Simulation summary

RbK2TeF (space group P4/mmm, #123) by r2SCAN+rVV10 => electron density of states mass 0.30 m_e, effective density of conduction states at 300 K 4.2e+18 per cm³, distance to the next conduction band 0.52 eV, hole mass 1.2 m_e, hole density of states mass 2.3 m_e, effective density of valence states at 300 K 9e+19 per cm³
LaAlO3(11−20) with a Re(0001) overlayer by r2SCAN+rVV10 (remark: this method failed a lab check: a work of adhesion's change between two substrates) => work of separation 1.48 J/m², work of adhesion (at most twice the metal's surface energy) 1.48 J/m², contact angle 122 degrees